First-principles data

Formula  Space group  Theory  Remark  Result
C10H10ClN3O2S  Cc, #9  r²SCAN+rVV10  -  volume of the conventional unit cell (Z = 4) 1121 Å³
InAl3N3Sb  P3m1, #156  r²SCAN+rVV10  -  volume of the conventional unit cell 118.9 Å³; number of atoms in the cell 8
LiBeBO3  P21  DFT-r2SCAN  -  volume of the conventional unit cell (12 atoms) 94.20 Å³; volume per atom 7.850 Å³
Pb2SSe  P-4m2, #115  WC  -  volume of the conventional unit cell 294.6 Å³; number of formula units Z 2
Mg2SnSiO6  R3, #146  r²SCAN+rVV10  -  volume of the conventional unit cell (hexagonal axes) 295.3 Å³; number of atoms in the cell 30
Mg4Co5Ru3  P-6m2  DFT-r2SCAN  -  volume of the conventional unit cell (Z = 1) 171.0 Å³
Ta3SbSe6  P6322  r²SCAN+rVV10  -  volume of the conventional unit cell 451.6 Å³; number of atoms in the cell 20; volume per atom 22.58 Å³
Sc4IrCu2In  C2/m  DFT-PBEsol  -  volume of the conventional unit cell (16 atoms) 284.5 Å³; volume per atom 17.78 Å³
V12RhSi3  Pmmm, #47  DFT-r2SCAN  -  volume of the conventional unit cell 206.7 Å³; number of atoms in the cell 16; volume per atom 12.92 Å³
NiPd3AuCdAl3  Amm2  DFT-r2SCAN  -  volume of the conventional unit cell (36 atoms) 528.5 Å³; volume per atom 14.68 Å³
TiN  -  revPBE  -  volume of the conventional unit cell (Z = 4) 78.01 Å³
NbCo4Al  F-43m, #216  MACE-MPA-0 (machine-learned potential)  -  volume of the conventional unit cell (Z = 4) 292.3 Å³
MgScZn2  Fm-3m, #225  DFT-HSE06  -  volume of the conventional unit cell (Z = 4) 286.5 Å³
Ta2Mn2Ir3Rh  Fmmm  HSE12  -  volume of the conventional unit cell 480.9 Å³; number of atoms in the cell 32
PtNi3O6  R3, #146  DFT-r2SCAN  -  volume of the conventional unit cell (hexagonal axes) 291.0 Å³; number of formula units Z 3
ZrWN2  P3m1, #156  DFT-r2SCAN  -  volume of the conventional unit cell (Z = 4) 177.2 Å³
BaInAs  P3m1, #156  DFT-PBEsol  -  volume of the conventional unit cell (Z = 1) 95.58 Å³
Ba2HfTiO6  P4mm, #99  DFT-HSE06  -  volume of the conventional unit cell 137.4 Å³; number of atoms in the cell 10
In3BN3P  Cm, #8  PET-OMat-S (machine-learned potential)  -  volume of the conventional unit cell (16 atoms) 250.0 Å³
Al3GaS6  Cm  vdW-DF2  -  volume of the conventional unit cell 513.1 Å³; number of formula units Z 2
Y6AsS5  C2/m  DFT-PBEsol  -  volume of the conventional unit cell 502.1 Å³; number of atoms in the cell 24
ScTe  P63/mmc, #194  DFT-r2SCAN  -  volume of the conventional unit cell 203.1 Å³; number of formula units Z 4
ZrO2  C2/m, #12  SevenNet-l3i5 (machine-learned potential)  -  volume of the conventional unit cell (Z = 8) 369.2 Å³
Sr2LaUO6  P21/c, #14  r²SCAN+U  -  volume of the conventional unit cell (Z = 2) 327.2 Å³; volume per atom 16.36 Å³
Pb2Zr3O8  C2/m, #12  DFT-PBEsol  -  volume of the conventional unit cell (26 atoms) 406.1 Å³
KLaO2  R-3m, #166  DFT-r2SCAN  -  volume of the conventional unit cell (hexagonal axes, 12 atoms) 223.2 Å³
MgZn5SSe5  Pm, #6  DFT-r2SCAN  -  volume of the conventional unit cell (12 atoms) 272.6 Å³
Hf3Ir2Pt13Sn2  P4/mmm, #123  DFT-PBE  -  volume of the conventional unit cell 328.8 Å³; number of atoms in the cell 20
RhZnAl4  I41/amd  DFT (LDA)  -  volume of the conventional unit cell 395.9 Å³; number of formula units Z 4
CaSiN2  I-42d, #122  DFT-PBEsol  -  volume of the conventional unit cell (Z = 4) 190.7 Å³
V2CoGa  Immm, #71  MACE-MPA-0 (machine-learned potential)  doubtful: it relaxed to a cell whose proportions differ from the given one's by over 8%  volume of the conventional unit cell 101.8 Å³; number of formula units Z 2
SrHOCl  P63mc  SevenNet-0 (machine-learned potential)  -  volume of the conventional unit cell (8 atoms) 154.3 Å³